crystal	symmetry	theory	result
Mn3Pt	P6_3/mmc	DFT (r2SCAN)	volume of the conventional unit cell (8 atoms) 116.4 Å³
YNi2Ga	P6_3/mmc	DFT-PBEsol	volume of the conventional unit cell (Z = 2) 127.0 Å³
β-strontium cyanamide	R-3m	hybrid DFT (HSE06)	volume of the conventional unit cell (hexagonal axes, 12 atoms) 207.0 Å³
ordered GeS0.6Se0.4	Imm2	MACE-MPA-0 (machine-learned potential)	volume of the conventional unit cell 431.9 Å³; number of atoms in the cell 20